Simulation summary

Task: estimate the r²SCAN result for Ag5LaSc4 (P4/mmm).
Answer: mean Bader basin volume (La) 24.6 Å³, mean Bader basin volume (Sc) 12.2 Å³ and mean Bader basin volume (Ag) 27.8 Å³

Q: What does r²SCAN give for GaMgSr2 (Fm-3m)?
A: The mean Bader basin volume (Sr) is 23.0 Å³, the mean Bader basin volume (Mg) is 36.2 Å³ and the mean Bader basin volume (Ga) is 46.7 Å³.

Q: What does r²SCAN give for AuC2Ta3 (P63/mmc)?
A: The mean Bader basin volume (Ta) is 12.1 Å³, the mean Bader basin volume (Au) is 22.6 Å³ and the mean Bader basin volume (C) is 11.4 Å³.

Task: estimate the r²SCAN result for ErGe6Mn6 (P6/mmm).
Answer: mean Bader basin volume (Er) 14.4 Å³, mean Bader basin volume (Mn) 11.7 Å³ and mean Bader basin volume (Ge) 17.2 Å³

Q: What does r²SCAN give for BaNNbO2 (P4mm)?
A: The mean Bader basin volume (Ba) is 22.0 Å³, the mean Bader basin volume (Nb) is 10.0 Å³, the mean Bader basin volume (O) is 13.2 Å³ and the mean Bader basin volume (N) is 14.9 Å³.

Task: estimate the r²SCAN+rVV10 result for ordered TiTe1.5Se0.5 (Pm).
Answer: mean Bader basin volume (Ti) 10.6 Å³, mean Bader basin volume (Te) 35.3 Å³ and mean Bader basin volume (Se) 30.2 Å³

Task: estimate the r²SCAN result for Al2Mg3O12Si3 (Ia-3d).
Answer: mean Bader basin volume (Mg) 5.0 Å³, mean Bader basin volume (Al) 3.1 Å³, mean Bader basin volume (Si) 2.8 Å³ and mean Bader basin volume (O) 13.2 Å³

Task: estimate the r²SCAN result for Au3Mn2Pd2 (C2/m).
Answer: mean Bader basin volume (Mn) 11.1 Å³, mean Bader basin volume (Pd) 16.4 Å³ and mean Bader basin volume (Au) 19.1 Å³

Q: What does r²SCAN give for TiV2W (P4/mmm)?
A: The mean Bader basin volume (Ti) is 11.2 Å³, the mean Bader basin volume (V) is 12.9 Å³ and the mean Bader basin volume (W) is 22.5 Å³.

Task: estimate the r²SCAN result for GaMg2N4Ta (Pmn21).
Answer: mean Bader basin volume (Mg) 5.2 Å³, mean Bader basin volume (Ga) 9.6 Å³, mean Bader basin volume (Ta) 11.8 Å³ and mean Bader basin volume (N) 17.3 Å³

Task: estimate the r²SCAN+rVV10 result for Ba2MgP2 (Ibam).
Answer: mean Bader basin volume (Ba) 29.5 Å³, mean Bader basin volume (Mg) 6.4 Å³ and mean Bader basin volume (P) 41.6 Å³

Task: estimate the r²SCAN result for Al4LaRh (Pmma).
Answer: mean Bader basin volume (La) 23.1 Å³, mean Bader basin volume (Rh) 35.6 Å³ and mean Bader basin volume (Al) 14.0 Å³